With SCAN, we obtain for monoclinic NaTaW₃O₁₂ (C2/c) a unit cell volume (68 atoms) of 1091 Å³. Calculations on orthorhombic KPO₃ (Pnma) with r2SCAN yield a unit-cell volume of 322.8 Å³, a number of formula units Z of 4 and a volume per atom of 16.14 Å³. With LDA, we obtain for orthorhombic Al₃GaN₄ (Amm2) a unit-cell volume of 173.9 Å³ and a number of atoms in the cell of 16. With PBEsol, we obtain for tetragonal Sr₂ScNbO₆ (P4/mmm) a cell volume V of 131.3 Å³, a number of atoms in the cell of 10 and a volume per atom of 13.13 Å³. Calculations on cubic LiAgBa₂F₆ (Fm-3m) with SevenNet-l3i5 (machine-learned potential) yield a unit cell volume of 628.4 Å³, a number of formula units Z of 4 and a volume per atom of 15.71 Å³. Calculations on rhombohedral FrYSe₂ (R-3m) with HSE06 yield a volume of the unit cell (hexagonal axes) of 400.1 Å³ and a number of formula units Z of 3. With AM05, we obtain for rhombohedral Hf₂C (R-3m) a volume of the unit cell (hexagonal axes) of 143.4 Å³ and a number of formula units Z of 3. With PBEsol, we obtain for orthorhombic LaPt₄Si (Cmmm) a unit cell volume of 211.9 Å³ and a number of atoms in the cell of 12. With r2SCAN+rVV10, we obtain for rhombohedral Tl₄BaSnTe₄ (R-3m) a unit cell volume (hexagonal axes) of 1099 Å³ and a number of formula units Z of 3. With r2SCAN+rVV10, we obtain for CsYTi2O6 (P4/mmm) a cell volume V (Z = 1) of 151.8 Å³. Calculations on Cu4SiGeSe6 (Cm) with LDA yield a volume of the unit cell of 489.4 Å³ and a number of atoms in the cell of 24. With r2SCAN, we obtain for hexagonal Ca₃(BO₃)P (P6₃/mmc) a unit cell volume (16 atoms) of 262.4 Å³ and a volume per atom of 16.40 Å³. Calculations on orthorhombic Pb₂ZnS₃ (Cmcm) with HSE06 yield a unit cell volume (Z = 4) of 570.1 Å³. Calculations on hexagonal Hf₄ZnSnN₂ (P-6m2) with r2SCAN yield a volume of the unit cell (Z = 1) of 128.3 Å³. Calculations on tetragonal InAl₄Sb₃As₂ (I-4m2) with HSE06 yield a unit cell volume of 555.7 Å³ and a number of formula units Z of 2. Calculations on Rb2CaZn2S4 (C2/m) with r2SCAN yield a unit cell volume of 451.8 Å³, a number of formula units Z of 2 and a volume per atom of 25.10 Å³. Calculations on rhombohedral CoAl (R-3m) with SevenNet-0 (machine-learned potential) yield a volume of the unit cell (hexagonal axes, 6 atoms) of 76.75 Å³. With r2SCAN, we obtain for rhombohedral Li₃YPt₂In₂ (R-3m) a unit cell volume (hexagonal axes) of 450.0 Å³ and a number of atoms in the cell of 24. Calculations on Si4GeC3 (P3m1) with GFN1-xTB (tight binding) yield a cell volume V of 115.1 Å³ and a number of formula units Z of 1. With r2SCAN, we obtain for monoclinic SrNi₂B₂ (C2/c) a unit-cell volume (Z = 4) of 262.4 Å³. With BLYP, we obtain for trigonal InGaN₂ (P3m1) a unit-cell volume of 58.74 Å³ and a number of formula units Z of 1. With HSE06, we obtain for triclinic ZnIn₃BiTe₄ (P1) a volume of the conventional unit cell (Z = 1) of 320.6 Å³. Calculations on orthorhombic ScGe₃ (Cmcm) with PBEsol yield a volume of the conventional unit cell of 287.5 Å³ and a number of atoms in the cell of 16. With r2SCAN+rVV10, we obtain for orthorhombic WAl (Cmmm) a cell volume V (Z = 2) of 60.56 Å³. Calculations on tetragonal UNi₂Ge₂ (I4/mmm) with PET-OMat-S (machine-learned potential) (remark: not the ground state) yield a volume of the conventional unit cell (10 atoms) of 160.0 Å³. Calculations on cubic ZrTaRu₂ (Fm-3m) with r2SCAN yield a conventional cell volume of 263.0 Å³ and a number of formula units Z of 4. With r2SCAN, we obtain for tetragonal Ti₂HfIr₂CoAl₂ (P-4m2) a volume of the conventional unit cell (Z = 1) of 118.5 Å³ and a volume per atom of 14.81 Å³. Calculations on rhombohedral InAlSb₂ (R3m) with HSE06 yield a unit-cell volume (hexagonal axes) of 770.9 Å³ and a number of atoms in the cell of 24. With PBE+D3(BJ), we obtain for monoclinic AsP₂ (C2/m) a cell volume (6 atoms) of 95.07 Å³ and a volume per atom of 15.84 Å³. Calculations on trigonal Sn₂Ge₃Si₃ (P3m1) with MACE-MPA-0 (machine-learned potential) yield a cell volume V of 199.2 Å³, a number of atoms in the cell of 8 and a volume per atom of 24.90 Å³. With r2SCAN+SOC, we obtain for Y2Pt3Si (R-3m) a unit cell volume (hexagonal axes, Z = 3) of 322.7 Å³. Calculations on tetragonal ThIrGe₃ (I4mm) with r2SCAN+rVV10 yield a volume of the conventional unit cell (10 atoms) of 193.4 Å³.